r2SCAN predicts that intermetallic Cr2NiPt5 (I4/mmm, no. 139) has a volume of the conventional unit cell (16 atoms) of 228.5 Å³ and a volume per atom of 14.28 Å³.
rVV10 predicts that BiF3 (Cmcm) (remark: doubtful: two programs disagree under rVV10) has a volume of the conventional unit cell (16 atoms) of 222.5 Å³.
TPSS gives YCu (Pm-3m) a volume of the conventional unit cell (Z = 1) of 41.00 Å³.
r2SCAN predicts that the strontium palladium sulfide Sr3Pd2S (Cmmm, no. 65) has a volume of the conventional unit cell (12 atoms) of 334.7 Å³.